## Cl1 Lu1 O4 W1 (P-1, #2)
r2SCAN results
electron Frohlich coupling: 4.00
electron polaron binding: 199 meV
electron polaron mass: 4.4 m_e
hole Frohlich coupling: 5.13
hole polaron binding: 259 meV
mean longitudinal polar phonon: 47 meV

## Zr2N2S (P63/mmc)
r2SCAN results
electron Frohlich coupling: 0.683
electron polaron binding: 47 meV
electron polaron mass: 0.49 m_e
hole Frohlich coupling: 0.708
hole polaron binding: 49 meV
hole polaron mass: 0.56 m_e